Calculated properties

Formula  Symmetry  Theory  Result
Ba3ScBi3  #64  r2SCAN+rVV10 shifted to the HSE06 gap  refractive index extrapolated to infinite wavelength 3.04; electronic contribution to the dielectric constant 9.23; real refractive index (589 nm) 3.65; long-wavelength birefringence 0.135; 589 nm birefringence 0.426; optical absorption edge at 1 μm⁻¹ (direct transitions only) 1.40 eV
CaGa2SnO6  #146  r2SCAN shifted to the HSE06 gap  refractive index extrapolated to infinite wavelength 1.93; electronic contribution to the dielectric constant 3.72; real refractive index (589 nm) 1.97; long-wavelength birefringence 0.040; 589 nm birefringence 0.041; Vd 36
K3Na3MgBr8  #166  r2SCAN+rVV10 shifted to the HSE06 gap  refractive index extrapolated to infinite wavelength 1.65; electronic contribution to the dielectric constant 2.73; real refractive index (589 nm) 1.68; long-wavelength birefringence 0.006; 589 nm birefringence 0.006; Vd 38